Simulation summary

At the r2SCAN level, CaPd2F11 (I4/mcm, no. 140) shows a plasma frequency ωp of 0.76 eV, an rms Fermi velocity ⟨v_F²⟩^(1/2) of 0.64 ×10⁵ m/s, a ρ0 × λ of 60.0 ×10⁻¹⁶ Ω m², a plasma frequency along the direction where it is lowest of 0.48 eV, a Drude plasma energy (maximum over directions) of 0.86 eV and a ρ × λ (best axis) of 47.8 ×10⁻¹⁶ Ω m².